compound, case, functional, mean distance to the nearest neighbour [Å], shortest distance from Te to its first shell of neighbours [Å], longest distance from Te to its first shell of neighbours [Å]
NaCl-type InTe, sheared by +1.5% between the [001] and [110] axes, r²SCAN, 3.114, 3.114, 3.114